Calculated properties

WRh$_{3}$Ir$_{2}$ in Pmmn, #59 by r²SCAN => states at the Fermi level per eV per atom of its element (W 5d) 0.47, states at the Fermi level per eV per atom of its element (Rh 4d) 1.03, states at the Fermi level per eV per atom of its element (Ir 5d) 0.87
Ca$_{4}$AuSn$_{3}$ in Pmm2, #25 by r²SCAN => states at the Fermi level per eV per atom of its element (Ca 3d) 0.46, states at the Fermi level per eV per atom of its element (Au 5d) 0.098, states at the Fermi level per eV per atom of its element (Sn 5s) 0.032, states at the Fermi level per eV per atom of its element (Sn 5p) 0.54
HfNi$_{4}$Ga$_{3}$ in P4/mmm, #123 by r²SCAN => states at the Fermi level per eV per atom of its element (Hf 5d) 0.57, states at the Fermi level per eV per atom of its element (Ni 3d) 0.50, states at the Fermi level per eV per atom of its element (Ga 4s) 0.052, states at the Fermi level per eV per atom of its element (Ga 4p) 0.25
EuMoON$_{2}$ in P1, #1 by r²SCAN => states at the Fermi level per eV per atom of its element (Eu 5d) 0.047, states at the Fermi level per eV per atom of its element (Eu 4f) 2.85, states at the Fermi level per eV per atom of its element (Mo 4d) 0.23, states at the Fermi level per eV per atom of its element (O 2p) 0.067, states at the Fermi level per eV per atom of its element (N 2p) 0.076
Y$_{3}$IrAgAuIn$_{3}$ in P$\bar{6}$, #174 by r²SCAN => states at the Fermi level per eV per atom of its element (Y 4d) 0.65, states at the Fermi level per eV per atom of its element (Ir 5d) 0.35, states at the Fermi level per eV per atom of its element (Ag 4d) 0.045, states at the Fermi level per eV per atom of its element (Au 5d) 0.055, states at the Fermi level per eV per atom of its element (In 5s) 0.036, states at the Fermi level per eV per atom of its element (In 5p) 0.46
Y$_{5}$CS$_{5}$ in C2/m, #12 by r²SCAN => states at the Fermi level per eV per atom of its element (Y 4d) 0.36, states at the Fermi level per eV per atom of its element (C 2p) 0.062, states at the Fermi level per eV per atom of its element (S 3p) 0.030
Rh$_{4}$Ir$_{5}$ in I4/mmm, #139 by r²SCAN => states at the Fermi level per eV per atom of its element (Rh 4d) 0.84, states at the Fermi level per eV per atom of its element (Ir 5d) 0.94
La$_{3}$MgN in Cmmm, #65 by r²SCAN+rVV10 => states at the Fermi level per eV per atom of its element (La 5d) 1.02, states at the Fermi level per eV per atom of its element (La 4f) 0.082, states at the Fermi level per eV per atom of its element (N 2p) 0.070
Zr$_{3}$Sn in Pmmn, #59 by r²SCAN => states at the Fermi level per eV per atom of its element (Zr 4d) 0.91, states at the Fermi level per eV per atom of its element (Sn 5s) 0.010, states at the Fermi level per eV per atom of its element (Sn 5p) 0.12
MgPd$_{2}$Ga$_{2}$ in P4/mbm, #127 by r²SCAN => states at the Fermi level per eV per atom of its element (Pd 4d) 0.12, states at the Fermi level per eV per atom of its element (Ga 4s) 0.042, states at the Fermi level per eV per atom of its element (Ga 4p) 0.26
SrMg3Pd2 in P6/mmm by r²SCAN => states at the Fermi level per eV per atom of its element (Sr 4d) 0.64, states at the Fermi level per eV per atom of its element (Pd 4d) 0.12
Ti$_{4}$SiBi$_{2}$ in I4/mcm, #140 by r²SCAN => states at the Fermi level per eV per atom of its element (Ti 3d) 1.39, states at the Fermi level per eV per atom of its element (Si 3p) 0.049, states at the Fermi level per eV per atom of its element (Bi 6s) 0.010, states at the Fermi level per eV per atom of its element (Bi 6p) 0.27
LaFe$_{4}$Sb$_{12}$ in Im$\bar{3}$, #204 by r²SCAN => states at the Fermi level per eV per atom of its element (La 5d) 0.25, states at the Fermi level per eV per atom of its element (La 4f) 0.082, states at the Fermi level per eV per atom of its element (Fe 3d) 0.56, states at the Fermi level per eV per atom of its element (Sb 5s) 0.010, states at the Fermi level per eV per atom of its element (Sb 5p) 0.091
CaAuZn$_{2}$ in Cmcm, #63 by r²SCAN => states at the Fermi level per eV per atom of its element (Ca 3d) 0.60, states at the Fermi level per eV per atom of its element (Au 5d) 0.057, states at the Fermi level per eV per atom of its element (Zn 3d) 0.006
Ba$_{2}$IrN in I$\bar{4}$2d, #122 by r²SCAN+rVV10 => states at the Fermi level per eV per atom of its element (Ba 5d) 0.64, states at the Fermi level per eV per atom of its element (Ir 5d) 0.36, states at the Fermi level per eV per atom of its element (N 2p) 0.17
Mg6PtAu5 in Immm by r²SCAN => states at the Fermi level per eV per atom of its element (Pt 5d) 0.21, states at the Fermi level per eV per atom of its element (Au 5d) 0.049
La2Cu2Sn3 in Cmcm by r²SCAN => states at the Fermi level per eV per atom of its element (La 5d) 0.36, states at the Fermi level per eV per atom of its element (La 4f) 0.078, states at the Fermi level per eV per atom of its element (Cu 3d) 0.055, states at the Fermi level per eV per atom of its element (Sn 5s) 0.016, states at the Fermi level per eV per atom of its element (Sn 5p) 0.17
ThNiSi$_{3}$ in Cmmm, #65 by r²SCAN => states at the Fermi level per eV per atom of its element (Th 6d) 0.31, states at the Fermi level per eV per atom of its element (Th 5f) 0.28, states at the Fermi level per eV per atom of its element (Ni 3d) 0.21, states at the Fermi level per eV per atom of its element (Si 3p) 0.16
Pd$_{4}$CuIn$_{3}$ in P4/mmm, #123 by r²SCAN => states at the Fermi level per eV per atom of its element (Pd 4d) 0.21, states at the Fermi level per eV per atom of its element (Cu 3d) 0.12, states at the Fermi level per eV per atom of its element (In 5s) 0.067, states at the Fermi level per eV per atom of its element (In 5p) 0.29
G-phase Nb$_{6}$Ni$_{16}$Si$_{7}$ by r²SCAN => states at the Fermi level per eV per atom of its element (Nb 4d) 0.98, states at the Fermi level per eV per atom of its element (Ni 3d) 0.62, states at the Fermi level per eV per atom of its element (Si 3p) 0.19
CoCrSe$_{2}$ in Pmm2, #25 by r²SCAN+rVV10 => states at the Fermi level per eV per atom of its element (Co 3d) 0.67, states at the Fermi level per eV per atom of its element (Cr 3d) 0.30, states at the Fermi level per eV per atom of its element (Se 4p) 0.062
Mg$_{4}$RhCu in P4/mmm, #123 by r²SCAN => states at the Fermi level per eV per atom of its element (Rh 4d) 0.26, states at the Fermi level per eV per atom of its element (Cu 3d) 0.044
ZrAg4 in Pnma by r²SCAN => states at the Fermi level per eV per atom of its element (Zr 4d) 1.24, states at the Fermi level per eV per atom of its element (Ag 4d) 0.051
TaWMo in P3m1, #156 by r²SCAN => states at the Fermi level per eV per atom of its element (Ta 5d) 0.38, states at the Fermi level per eV per atom of its element (W 5d) 0.31, states at the Fermi level per eV per atom of its element (Mo 4d) 0.32
ordered Ba$_{1.5}$Ca$_{0.5}$Sb in Immm, #71 by r²SCAN+rVV10 => states at the Fermi level per eV per atom of its element (Ba 5d) 0.51, states at the Fermi level per eV per atom of its element (Ca 3d) 0.25, states at the Fermi level per eV per atom of its element (Sb 5s) 0.004, states at the Fermi level per eV per atom of its element (Sb 5p) 0.086
V$_{2}$IrN in R3m, #160 by r²SCAN => states at the Fermi level per eV per atom of its element (V 3d) 1.04, states at the Fermi level per eV per atom of its element (Ir 5d) 0.64, states at the Fermi level per eV per atom of its element (N 2p) 0.074
ScBe$_{5}$ in P6/mmm, #191 by r²SCAN => states at the Fermi level per eV per atom of its element (Sc 3d) 0.54
NbPd4Au3 in I4/mmm by r²SCAN => states at the Fermi level per eV per atom of its element (Nb 4d) 1.02, states at the Fermi level per eV per atom of its element (Pd 4d) 0.25, states at the Fermi level per eV per atom of its element (Au 5d) 0.15
Ba$_{2}$Sr$_{2}$Zn$_{3}$Si$_{5}$ in P$\bar{6}$m2, #187 by r²SCAN => states at the Fermi level per eV per atom of its element (Ba 5d) 0.51, states at the Fermi level per eV per atom of its element (Sr 4d) 0.11, states at the Fermi level per eV per atom of its element (Zn 3d) 0.009, states at the Fermi level per eV per atom of its element (Si 3p) 0.30
ordered W$_{0.5}$Mo$_{0.5}$ in P$\bar{1}$, #2 by r²SCAN => states at the Fermi level per eV per atom of its element (W 5d) 0.35, states at the Fermi level per eV per atom of its element (Mo 4d) 0.42
SrLa3Ru in Cmmm by r²SCAN => states at the Fermi level per eV per atom of its element (Sr 4d) 0.67, states at the Fermi level per eV per atom of its element (La 5d) 1.06, states at the Fermi level per eV per atom of its element (La 4f) 0.089, states at the Fermi level per eV per atom of its element (Ru 4d) 0.21
SrAgGa3 in I4mm by r²SCAN => states at the Fermi level per eV per atom of its element (Sr 4d) 0.33, states at the Fermi level per eV per atom of its element (Ag 4d) 0.061, states at the Fermi level per eV per atom of its element (Ga 4s) 0.064, states at the Fermi level per eV per atom of its element (Ga 4p) 0.32